Task: estimate the GW (G₀W₀@r²SCAN) result for ErSCl (Pmmn) (remark: 4f levels left out).
Answer: theoretical bandgap energy 4.83 eV

Q: What does PBE0 give for a hafnium atom occupying an aluminum lattice site adjacent to a gallium atom occupying an aluminum lattice site in 2H-AlN?
A: The (+1/0) thermodynamic transition level above the valence band edge is 5.33 eV and the (0/-1) thermodynamic transition level above the valence band edge is 5.41 eV.

Q: What does HSE06 give for trigonal Mg3Sb2?
A: The theoretical E_g (direct) is 1.78 eV and the theoretical E_g (with SOC) is 0.49 eV.
Measurements on it find a band gap of 0.82 eV (α, 298 K).

Task: estimate the r²SCAN+rVV10 result for Sc2GeBr2 (R-3m) (at T = 600 K).
Answer: κ_lat (a axis) 4.3 W m⁻¹ K⁻¹, LTC along the b-axis 4.3 W m⁻¹ K⁻¹ and κ_L,c 0.52 W m⁻¹ K⁻¹

Q: What does r²SCAN+U give for C16H12N4O22Rb2U (P-1)?
A: The energy above the convex hull is 136 meV per atom and the volumetric mass density is 2.55 g/cc.

Task: estimate the r²SCAN result for Be3K2SiAs4 (C222).
Answer: C11 80.9 GPa, C12 15.0 GPa, C13 52.1 GPa, C22 61.2 GPa, C23 14.8 GPa and C33 81.0 GPa

Q: What does r²SCAN+rVV10 give for glassy Te0.79S0.14Sb0.07 (remark: a learned potential made the glass; this method failed its lab check; its conductivities tend to be low)?
A: The Allen–Feldman thermal conductivity κ_AF at T = 100 K is 0.139 W m⁻¹ K⁻¹, the Allen–Feldman thermal conductivity κ_AF at T = 150 K is 0.144 W m⁻¹ K⁻¹, the Allen–Feldman thermal conductivity κ_AF at T = 200 K is 0.145 W m⁻¹ K⁻¹, the Allen–Feldman thermal conductivity κ_AF at T = 250 K is 0.146 W m⁻¹ K⁻¹, the Allen–Feldman thermal conductivity κ_AF at T = 400 K is 0.147 W m⁻¹ K⁻¹ and the Allen–Feldman thermal conductivity κ_AF at T = 500 K is 0.148 W m⁻¹ K⁻¹.

Q: What does HSE06 + spin-orbit coupling give for holes in HgGeSe (Pmn21)?
A: The thermopower at 300 K for a doping level of 1e+18 cm⁻³ is 537 μV K⁻¹, the thermopower at 300 K for a doping level of 1e+19 cm⁻³ is 340 μV K⁻¹, the thermopower at 300 K for a doping level of 1e+20 cm⁻³ is 152 μV K⁻¹ and the thermopower at 300 K for a doping level of 1e+21 cm⁻³ is 43 μV K⁻¹.

Q: What does r²SCAN + spin-orbit coupling give for Rb3AcNb2O8 (P-3m1)?
A: The spin splitting of the valence band is 0.00 meV, the valence-band linear Rashba/Dresselhaus spin-splitting coefficient is 0.00 eV Å, the conduction-band spin splitting is 0.00 meV and the linear spin-splitting coefficient of the conduction band is 0.00 eV Å.

Task: estimate the r²SCAN+rVV10 result for AcSiS3 (P21/c).
Answer: mean Bader basin volume V_Bader of Ac 24.1 Å^3, mean Bader basin volume V_Bader of Si 8.2 Å^3 and mean Bader basin volume V_Bader of S 30.0 Å^3

Task: estimate the LDA result for CuAg4Co3 (P2/m).
Answer: electronic density of states near the Fermi level (within about 0.2 eV) 1.046 states/eV per atom, electron spin polarization in an energy window around E_F -67.34 % and largest single-site spin moment (m_max) 1.741 Bohr magnetons

Q: What does r²SCAN give for Ni8AuPdV2 (P-4m2) (remark: doubtful: the average over energy may be far from the value at the Fermi level itself, and can even change the other way)?
A: The electronic density of states near the Fermi level (within about 0.4 eV) is 0.981 states/eV per atom.

Q: What does PBEsol give for Ga6MoNb (P4/mmm) (remark: the magnetic order is undecided)?
A: The largest local moment is 0.35 Bohr magnetons, the net magnetization is 0.04 T, the magnitude of the spin polarization at the Fermi level is 43 % and the magnetic energy difference ΔE = E_other − E_FM (lowest-energy other order) is 0.0 meV per magnetic atom.

Task: estimate the r²SCAN+rVV10 result for Nb4MnTe4 (Ibam).
Answer: volume 26.4 Å3/atom

Q: What does r²SCAN+U give for MoHfGaO6 (P42nm)?
A: The conduction-band effective mass is 8.10 m_e.

Q: What does r²SCAN + spin-orbit coupling give for hole transport in Sr4BaTe5 (I4/mmm)?
A: The (S²σ/τ)_max at T = 300 K is 5.6 ×10¹⁰ W/(m K² s), the (S²σ/τ)_max at T = 600 K is 14 ×10¹⁰ W/(m K² s) and the (S²σ/τ)_max at T = 900 K is 24 ×10¹⁰ W/(m K² s).